Computed values

Within DFT-HSE06, CaC2S2O6F6 (R-3) is found to have a calculated layer band gap of 8.49 eV.